Simulation summary

Within r2SCAN+U, CeCmCl5 in P2_1/m, #11 is found to have a volume of 27.1 Å³/atom.